| Crystal | Space group | System | Functional | Remark | net spin moment [μB/atom] |
|---|---|---|---|---|---|
| UNi2Ge2 | I4/mmm, No. 139 | +3% biaxial strain in the (100) plane, other dimensions held | LDA | - | 0.00 |
| CsSn4S8 | R-3m | - | r2SCAN+rVV10 | - | 0.00 |
| Sr4SnN4 | P-1, No. 2 | - | HSEsol | - | 0.00 |
| LiAc2MoO6 | P21/c, No. 14 | - | r2SCAN+U | - | 0.10 |
| W3O8 | Pbam, No. 55 | - | r2SCAN+U | - | 0.00 |
| Hf23Ti8MoO64 | Cm | - | r2SCAN | the magnetic order is undecided | 0.02 |
| Ti3Zn2Cd | Cmmm, No. 65 | - | PBEsol | - | 0.21 |
| Fe2Co3Pt3 | Pmmm | - | r2SCAN | - | 1.65 |
| CrRh4ZnGa2 | P4/mmm | - | r2SCAN | - | 0.00 |
| Zr3Co3Ge3H2 | P-62m, No. 189 | - | r2SCAN | - | 0.00 |
| Pu2Te4O11Cl2 | P-1, No. 2 | - | r2SCAN+U | - | 0.00 |
| Sc2Fe2C3 | C2/m, No. 12 | - | r2SCAN | - | 0.00 |